First-principles data

When a Nb dopant on a Si site (Nb_Si) in sinoite (disilicon dinitride oxide) is calculated with HSE, the E(0/+) - E_VBM is 3.01 eV, the E_CBM - E(0/+) is 3.58 eV, the E(-/0) - E_VBM is 4.58 eV, the E_CBM - E(-/0) is 2.01 eV, the E(2-/-) - E_VBM is 5.71 eV and the E_CBM - E(2-/-) is 0.87 eV.